When orthorhombic AgPd$_5$Sc$_6$ [Immm] is calculated with r2SCAN meta-GGA, the colour CIELAB (L*) is 70, the colour CIELAB (a*) is 12, the colour CIELAB (b*) is 26 and the colour CIELAB (C*) is 29.

When rhombohedral CoS$_6$Ti$_3$ [R$\bar{3}$] is calculated with r2SCAN meta-GGA (remark: the magnetic order is undecided), the largest atomic moment is 1.78 μB, the magnetisation is 0.00 T, the size of the spin polarisation at Fermi level is 0.00 % and the lead of parallel spins over the best other order is -2 meV per magnetic atom. Measurements on CoS6Ti3 (phase not stated) find a saturation moment per atom of 0.05 μB (saturation moment, per intercalated metal atom).

We ran r2SCAN meta-GGA on hexagonal CuTa$_2$Zn$_3$ [P6$_3$/mmc] and found that its width of hyperbolic range is 0.00 eV and its mean interband ε2 from 800 to 2500 nm is 46.

We ran HSE06 hybrid DFT on S on P's site in IrSbP [P21/c] (remark: further charges may be stable) and found that its transition level above valence band (+1/-1) is 0.93 eV and its transition level below conduction band (+1/-1) is 0.53 eV.